Simulation summary

formula	space group	system	functional	remark	result	experiment
Co2PtS4 (cobalt platinum sulfide)	Fd-3m, No. 227	-	r2SCAN meta-GGA	-	mean Bader basin volume (Co) 9.1 Å³; mean Bader basin volume (Pt) 20.8 Å³; mean Bader basin volume (S) 17.1 Å³	-
intermetallic Pd2ZnIn	Fm-3m, No. 225	-	DFT (PBEsol)	-	density of states within about 0.4 eV of the Fermi level 0.349 states/eV per atom	-
intermetallic Sc3NbAl8	R3m, No. 160	-	r2SCAN meta-GGA	-	permittivity at 633 nm (ε1) 1.3; permittivity at 633 nm (ε2) 31	-
Co3TeO8	P1, No. 1	-	r2SCAN+U	-	nearest neighbours (Co–O) 1.83 Å; nearest neighbours (Te–O) 1.91 Å	-
RbAlSi	P-6m2	-	RPA@r2SCAN	-	formation energy -0.1 eV/atom	-
Ti5CuSb3 (titanium copper antimonide)	P6_3/mcm, No. 193	-	r2SCAN meta-GGA	-	resistivity times mean free path along worst axis 33.0 ×10⁻¹⁶ Ω m²	-
C12H6MnN2O4	C2/c, No. 15	-	HSE06 hybrid DFT	-	electronic permittivity 2.78; refractive index 1.67; birefringence 0.351; reflectance below the gap 0.063; electronic polarisability 25.8 Å³ per formula unit	-
SiO2	Ama2, No. 40	-	r2SCAN meta-GGA	-	nearest neighbours (Si–O) 1.61 Å	-
1T-SiTe2	-	-	HSEsol+SOC	-	calculated band gap 0.0 eV	-
K2NbRuO6 (potassium niobium ruthenium oxide)	Fm-3m, No. 225	-	r2SCAN+SOC	-	density of states within about 0.2 eV of the Fermi level 0.518 states/eV per atom	-
TeSe	P1	-	r2SCAN+rVV10 and r2SCAN	signs depend on the cell's orientation	piezoelectric stress coefficient (e11) -1.54 C/m²; piezoelectric stress coefficient (e12) 0.54 C/m²; piezoelectric stress coefficient (e13) -0.31 C/m²; piezoelectric stress coefficient (e14) -0.32 C/m²; piezoelectric stress coefficient (e15) 0.07 C/m²; piezoelectric stress coefficient (e16) 0.11 C/m²	-
CsCd4As3 (cesium cadmium arsenide)	P4/mmm, No. 123	-	DFT-LDA	doubtful: the gap is so narrow that the bands may be crossed or inverted	calculated band gap 0.1 eV	-
PdS2	C2/m	-	r2SCAN+rVV10	-	mean on site force constant (Pd) 173 N/m; mean on site force constant (S) 164 N/m	-
InGa2N3	Cmc21	-	HSE06 hybrid DFT	-	formation energy -0.3 eV/atom	-
La2Ta2O7F2	C2/m, No. 12	-	r2SCAN meta-GGA	-	energy above hull 0.0 meV/atom; cohesive energy 7.15 eV/atom; density 7.06 g/cm³; formation energy with spin-orbit coupling -3.656 eV/atom	-
ZnGa2S4 (zinc gallium sulfide)	P-42m, No. 111	hydrogen interstitial (H_i)	r2SCAN with HSE06 band edges	-	transition level above valence band (+1/-1) 2.45 eV; transition level below conduction band (+1/-1) 0.73 eV	-
In2B3As3Sb2	Imm2	-	DFT (PBEsol)	-	volume 21 Å³/atom	-
intermetallic ZrIn3	I4/mmm, No. 139	(100) facet, 10.6 Å thin film	HSE06 hybrid DFT	-	calculated band gap 0.0 eV	-
cubic ZrRu(110)/rhombohedral YOF(0001) junction	-	-	r2SCAN+rVV10	-	shortest distance across 2.23 Å; interface dipole 1.04 eV	-
intermetallic Y3VPd12	P4/mmm, No. 123	neutral palladium vacancy (Vac_Pd) (site 5 of 5), 32-atom supercell, elemental reference states	BEEF-vdW	doubtful: it includes the strain energy of another functional's geometry	formation energy 1.5 eV	-
intermetallic MoPt3	I4/mmm, No. 139	-	r2SCAN meta-GGA	-	interband ε2 (3 eV) 32; interband ε2 (5 eV) 6.6	-
non-crystalline Si23.2Y15.2Ca3.8O27.1N30.6	-	-	r2SCAN+rVV10	a learned potential made the glass; this method failed its lab check; its conductivities tend to be low	Allen-Feldman thermal conductivity (100 K) 0.389 W/(m K); Allen-Feldman thermal conductivity (150 K) 0.544 W/(m K); Allen-Feldman thermal conductivity (200 K) 0.654 W/(m K); Allen-Feldman thermal conductivity (250 K) 0.734 W/(m K); Allen-Feldman thermal conductivity (400 K) 0.872 W/(m K); Allen-Feldman thermal conductivity (500 K) 0.919 W/(m K)	-
Ca3WO6 (calcium tungsten oxide)	R-3, No. 148	-	r2SCAN meta-GGA	-	energy above hull 0.0 meV/atom; cohesive energy 6.19 eV/atom; density 4.79 g/cm³; formation energy with spin-orbit coupling -3.062 eV/atom	Ca3WO6 (P21/c): formation enthalpy -2930.5 kJ/mol (298 K)
Ta2V3W6	C2/m	-	r2SCAN meta-GGA	-	states at the Fermi level per eV per atom of its element (Ta 5d) 0.57; states at the Fermi level per eV per atom of its element (V 3d) 0.86; states at the Fermi level per eV per atom of its element (W 5d) 0.35	-